Simulation summary

According to PBE0, triclinic KMg₂(CO₃)₂(HCO₃)·2H₂O (No. 1) has a magnetic moment of 0.00 μB per formula unit.